DFT results

DFT (r2SCAN) predicts that K3NpO4(O2)2 (P21/c) has a magnetic moment of 0.00 μB/atom.
r2SCAN+rVV10 predicts that Ag2Sc3AsTe4 (R-3m) has a magnetic moment of 0.00 μB/atom.
r2SCAN+rVV10 gives CsAuUTe3 (Cmcm) a magnetic moment of 0.00 μB/atom.
DFT (r2SCAN) predicts that Co2PdZn8 (Immm) has a magnetic moment of 0.00 μB/atom.
r2SCAN+rVV10 predicts that Rb2Mg2Te3 (C2/c) has a magnetic moment of 0.00 μB/atom.
DFT (r2SCAN) gives AmMg2H6 (P4/mmm) a magnetic moment of 0.00 μB/atom.
r2SCAN+rVV10 gives K7US6 (R3) a magnetic moment of 0.00 μB/atom.
LDA+U gives Cs2NpCl6 (Fm-3m) a magnetic moment of 0.33 μB/atom.
r2SCAN+U predicts that Mn(BF4)2 (Pnma) has a magnetic moment of 0.00 μB/atom.
hybrid DFT (HSE06) gives CaMnCl6 (C2) a magnetic moment of 0.38 μB/atom.
HSE12s predicts that the (10-10) Y2Co3Ge surface (P63/mmc) (9.0 Å thick) has a magnetic moment of 0.75 μB/atom.
DFT (r2SCAN) gives VCoRhZn (F-43m) a magnetic moment of 0.00 μB/atom.
r2SCAN+rVV10 predicts that Li2Ba2AgAsTe2 (P-3m1) has a magnetic moment of 0.00 μB/atom.
DFT (r2SCAN) predicts that BaMgIrO6 (P312) has a magnetic moment of 0.00 μB/atom.
DFT (r2SCAN) gives Sc2Mn4Co3C3 (C2/c) a magnetic moment of 0.00 μB/atom.
r2SCAN+U gives Cs2Co3RhF12 (C2/m) a magnetic moment of 0.16 μB/atom.
r2SCAN+rVV10 predicts that Cs3TaO4 (P213) has a magnetic moment of 0.00 μB/atom.
DFT (r2SCAN) gives FrPuO4 (P4/mmm) a magnetic moment of 0.00 μB/atom.
DFT (r2SCAN) predicts that La5AsS4 (Immm) has a magnetic moment of 0.00 μB/atom.
DFT (r2SCAN) gives MoCoPt2 (P-1) (remark: the magnetic order is undecided) a magnetic moment of 0.45 μB/atom.
DFT (r2SCAN) predicts that Fe5Ni4 (I4/mmm) has a magnetic moment of 1.89 μB/atom.
r2SCAN+rVV10 gives Ba3AgUS6 (R-3c) a magnetic moment of 0.00 μB/atom.
r2SCANh predicts that C15 LuRh2 has a magnetic moment of 0.00 μB/atom.
DFT (r2SCAN) gives Fe3Ru4Ga (Im-3m) a magnetic moment of 0.00 μB/atom.
DFT (r2SCAN) predicts that Ta3Co3N (Fd-3m) has a magnetic moment of 0.67 μB/atom.
v2-sregTM predicts that CaMnSn (P4/nmm) (remark: not the ground state) has a magnetic moment of 1.40 μB/atom.
DFT (r2SCAN) predicts that V2OSe2 (I4/mmm) has a magnetic moment of 0.00 μB/atom.
DFT (r2SCAN) gives Mn3TiN3 (P4/nmm) a magnetic moment of 0.20 μB/atom.
DFT (r2SCAN) gives LiGdPdSn (F-43m) a magnetic moment of 0.00 μB/atom.
r2SCAN+rVV10 gives Na2Li2Ru7Ga2Al6 (P4/nmm) a magnetic moment of 0.00 μB/atom.
DFT (LDA) gives Hf2TiCrN4 (Pmm2) (-0.8% biaxial strain in the (100) plane) a magnetic moment of 0.23 μB/atom.
hybrid DFT (HSE06) gives LuZn3GaO6 (R3m) a magnetic moment of 0.00 μB/atom.